orthorhombic HfRh2 in Pnma, #62
functional: DFT (r2SCAN)
bare plasma frequency ω_pl: 2.41 eV
v_F,rms: 2.43 ×10⁵ m/s
ρ_0λ product: 23.4 ×10⁻¹⁶ Ω m²
minimum plasma frequency: 2.12 eV
ħω_p (max): 2.76 eV
resistivity × MFP along the best axis: 19.5 ×10⁻¹⁶ Ω m²

film of fcc Ag(111) on orthorhombic BaCO3(100)
functional: r2SCAN+rVV10 with HSE06 band edges
remark: this method failed a lab check: a barrier's change between two metals on one substrate
Schottky barrier Φ_n: 3.00 eV
Schottky barrier Φ_p: 3.26 eV

tetragonal CaLa2SbN in P4/mmm, #123
functional: r2SCAN+rVV10
mean Ca Bader volume: 14.6 Å^3
mean La Bader volume: 24.1 Å^3
mean Sb Bader volume: 45.7 Å^3
mean N Bader volume: 16.0 Å^3

monoclinic BaSb3 in C2/m, #12, n-type carriers
functional: HSE06 + spin-orbit coupling
Seebeck coefficient S at T = 900 K and doping concentration 1e+18 cm⁻³: -5 uV/K
Seebeck coefficient S at T = 900 K and doping concentration 1e+19 cm⁻³: -6 uV/K
Seebeck coefficient S at T = 900 K and doping concentration 1e+20 cm⁻³: -13 uV/K
Seebeck coefficient S at T = 900 K and doping concentration 1e+21 cm⁻³: -66 uV/K